Simulation summary

At the HSE06 level, V4In3 [P6/mmm] (remark: not the ground state; doubtful) shows a volume of the unit cell (7 atoms) of 121.7 Å³.